{"compound": "V5MnRu6", "space_group": "Cmmm", "method": "PET-OMat-S (machine-learned potential)", "remark": "not the ground state", "cell volume V [Å³]": 326.0, "number of formula units Z": 2}
{"compound": "V2Pd6Au", "space_group": "C2/m", "method": "DFT-r2SCAN", "cell volume V [Å³]": 268.6, "number of formula units Z": 2}
{"compound": "Al2CS", "space_group": "R-3m", "method": "DFT-PBE", "cell volume V (hexagonal axes, Z = 3) [Å³]": 146.7}
{"compound": "Pb2SSe", "space_group": "R-3m", "method": "DFT-PBE", "cell volume V (hexagonal axes) [Å³]": 342.3, "number of formula units Z": 3}
{"compound": "calcium lead copper oxide CaPbCu4O6", "space_group": "P21/m", "method": "DFT-r2SCAN", "cell volume V (24 atoms) [Å³]": 316.2}
{"compound": "AgCuCdGeSe4", "space_group": "I-4", "method": "DFT-r2SCAN", "cell volume V (Z = 2) [Å³]": 394.8}
{"compound": "gadolinium scandium silicide GdScSi", "space_group": "I4/mmm", "method": "DFT-r2SCAN", "cell volume V (12 atoms) [Å³]": 278.4}
{"compound": "Mg-Rh-In compound MgRh2In", "space_group": "Cmcm", "method": "SevenNet-0 (machine-learned potential)", "cell volume V [Å³]": 259.0, "number of atoms in the cell": 16}
{"compound": "silver mercury manganese chloride AgHgMnCl5", "space_group": "Cc", "method": "r2SCAN+rVV10", "cell volume V [Å³]": 762.6, "number of formula units Z": 4}
{"compound": "Ag5Ba2AsSe5S", "space_group": "Cm", "method": "DFT-r2SCAN", "cell volume V (28 atoms) [Å³]": 697.4}
{"compound": "Ba3MgRh2O8", "space_group": "P-3m1", "method": "MACE-MPA-0 (machine-learned potential)", "cell volume V [Å³]": 226.0, "number of atoms in the cell": 14}
{"compound": "Cd3ZnSe2Te2", "space_group": "Cm", "method": "DFT-PBE", "cell volume V [Å³]": 498.1, "number of formula units Z": 2, "volume per atom [Å³]": 31.13}
{"compound": "NdBeSiBN4", "space_group": "P31c", "method": "DFT-r2SCAN", "cell volume V [Å³]": 173.8, "number of atoms in the cell": 16}
{"compound": "Ti-Ta-W compound TiTaW4", "space_group": "Cmmm", "method": "DFT-r2SCAN", "cell volume V (12 atoms) [Å³]": 194.5}
{"compound": "Hg5Mg3Cd2S8TeSe", "space_group": "Pm", "method": "MACE-MPA-0 (machine-learned potential)", "cell volume V [Å³]": 543.2, "number of formula units Z": 1}
{"compound": "potassium nickel carbide K6NiC8", "space_group": "I4/mmm", "method": "r2SCAN+rVV10", "cell volume V [Å³]": 779.1, "number of atoms in the cell": 30}
{"compound": "Ag2ScGaSe4", "space_group": "I-4", "method": "DFT-r2SCAN", "cell volume V [Å³]": 420.1, "number of atoms in the cell": 16}
{"compound": "ruthenium niobium sulfide RuNb4S8", "space_group": "P63/mmc", "method": "DFT-r2SCAN", "cell volume V [Å³]": 461.5, "number of atoms in the cell": 26}
{"compound": "titanium vanadium oxide TiVO4", "space_group": "Pnc2", "method": "DFT-PBEsol", "cell volume V [Å³]": 118.3, "number of formula units Z": 2}
{"compound": "calcium zinc oxide CaZnO2", "space_group": "R-3m", "method": "DFT-HSE06", "cell volume V (hexagonal axes, 12 atoms) [Å³]": 195.4, "volume per atom [Å³]": 16.28}
{"compound": "yttrium zirconium oxide Y4Zr3O12", "space_group": "R-3", "method": "DFT-HSE06", "cell volume V (hexagonal axes, Z = 3) [Å³]": 733.0}
{"compound": "Co2Ta2SiGe", "space_group": "Pm", "method": "MACE-MPA-0 (machine-learned potential)", "cell volume V [Å³]": 87.11, "number of formula units Z": 1}
{"compound": "ordered PbSe0.8Te0.2", "space_group": "P-6m2", "method": "GFN1-xTB (tight binding)", "cell volume V (20 atoms) [Å³]": 673.3, "volume per atom [Å³]": 33.66}
{"compound": "monoclinic BiBa2SbO6", "method": "SevenNet-l3i5 (machine-learned potential)", "cell volume V [Å³]": 325.0, "number of formula units Z": 2}
{"compound": "Ca-Pt-Ag compound Ca4PtAg", "space_group": "C2/c", "method": "PET-OMat-S (machine-learned potential)", "cell volume V (Z = 4) [Å³]": 733.4}
{"compound": "yttrium bismuth sulfide Y6Bi5S", "space_group": "C2/m", "method": "PET-MAD-S 1.6 (machine-learned potential)", "cell volume V (Z = 2) [Å³]": 715.0}
{"compound": "β-tin germanium", "space_group": "I41/amd", "method": "DFT-PBE", "cell volume V (4 atoms) [Å³]": 77.12, "volume per atom [Å³]": 19.28}
{"compound": "lead germanide Pb3Ge7", "space_group": "R3m", "method": "DFT-HSE06", "cell volume V (hexagonal axes, 30 atoms) [Å³]": 830.2, "volume per atom [Å³]": 27.67}
{"compound": "LiRhS2", "space_group": "R-3m", "method": "DFT-r2SCAN", "cell volume V (hexagonal axes, Z = 3) [Å³]": 189.5}
{"compound": "Ta-V-Ni compound TaVNi6", "space_group": "Cmmm", "method": "BEEF-vdW", "cell volume V [Å³]": 191.4, "number of atoms in the cell": 16}
{"compound": "SbScO3", "space_group": "R3m", "method": "DFT-r2SCAN", "cell volume V (hexagonal axes, Z = 3) [Å³]": 222.9}
{"compound": "Hf-Bi compound Hf3Bi2", "space_group": "R-3m", "method": "DFT-PBEsol", "cell volume V (hexagonal axes, 30 atoms) [Å³]": 729.0, "volume per atom [Å³]": 24.30}